First-principles data

TaNb2CN2 (P-6m2) by DFT (r2SCAN) → volume of the unit cell 66.22 Å³, number of atoms in the cell 6
CoZn2Si (P21) by DFT (r2SCAN) → conventional cell volume 982.4 Å³, number of formula units Z 20
YInI4 (C2/m) by rVV10 → volume of the conventional unit cell (12 atoms) 511.6 Å³, volume per atom 42.64 Å³
Fe2Hf2Ta2O11 (P-1) by DFT (PBE) → volume of the unit cell (17 atoms) 227.5 Å³, volume per atom 13.38 Å³